Calculated properties

When Fe₃Al₂ intermetallic [No. 166] is calculated with r²SCAN, the conventional cell volume (hexagonal axes) is 370.2 Å³ and the number of formula units Z is 6.
We ran r²SCAN+U on MgFe₄(PO₄)₄ [No. 2] and found that its conventional cell volume (25 atoms) is 338.2 Å³.
When ordered Al₀.₂₅In₀.₇₅N [No. 25] is calculated with PBE+D3(BJ), the conventional cell volume is 113.7 Å³ and the number of atoms in the cell is 8.
When Co₃NiFe₈ intermetallic [No. 221] is calculated with PET-OMat-S (machine-learned potential), the conventional cell volume (12 atoms) is 163.4 Å³.
We ran r²SCANh on Yb₂ScTaO₆ (ytterbium scandium tantalum oxide) [No. 14] and found that its conventional cell volume (Z = 2) is 244.0 Å³ and its volume per atom is 12.20 Å³.
We ran r²SCAN+rVV10 on Cu₃I₂Cl [No. 62] and found that its conventional cell volume is 561.8 Å³ and its number of formula units Z is 4.
We ran r²SCAN on AlSiPN₄ [No. 148] and found that its conventional cell volume (hexagonal axes) is 1326 Å³ and its number of formula units Z is 18.
We ran r²SCAN+D3(BJ)-ATM on NbVS₅ (niobium vanadium sulfide) [No. 11] and found that its conventional cell volume is 261.1 Å³, its number of atoms in the cell is 14 and its volume per atom is 18.65 Å³.
When Cu₂TeS [No. 160] is calculated with r²SCAN, the conventional cell volume (hexagonal axes) is 248.0 Å³ and the number of formula units Z is 3.
We ran PBEsol on LiBaAs [P-6m2] and found that its conventional cell volume (3 atoms) is 78.84 Å³ and its volume per atom is 26.28 Å³.
When GePbSi₂C₃Sn [No. 8] is calculated with PBEsol, the conventional cell volume is 251.5 Å³, the number of atoms in the cell is 16 and the volume per atom is 15.72 Å³.
When TaNb2HfO8 [Pmmm] is calculated with r²SCAN, the conventional cell volume is 143.9 Å³ and the number of atoms in the cell is 12.
When ScAlN₂ (scandium aluminum nitride) [No. 8] is calculated with r²SCAN, the conventional cell volume is 239.7 Å³ and the number of formula units Z is 6.
We ran r²SCAN+rVV10 on GaSiO₃ [No. 4] and found that its conventional cell volume is 573.6 Å³ and its number of atoms in the cell is 40.
We ran r²SCAN on La3IrIn4 [I4/mcm] and found that its conventional cell volume is 896.0 Å³ and its number of atoms in the cell is 32.
We ran PET-MAD-S 1.6 (machine-learned potential) on CsThS₂F [No. 11] and found that its conventional cell volume (Z = 2) is 319.6 Å³.